Li2CuO2 (Immm) by r2SCAN => Li phonon band center 452 cm^-1, Cu phonon band center 218 cm^-1, O phonon band center 421 cm^-1